{"compound": "Al3 As2 Ga1 Sb2", "space_group": "P3m1, No. 156", "system": "+1.12% shear strain between [0001] and [11-20]", "method": "r²SCAN", "softest optical mode frequency at q = 0 (negative if unstable) [cm⁻¹]": 45.06}
{"compound": "CoP2O6", "space_group": "C2/c", "method": "r2SCAN+U", "mean force-constant self-term for Co [N/m]": 174, "mean force-constant self-term for P [N/m]": 1032, "mean force-constant self-term for O [N/m]": 395}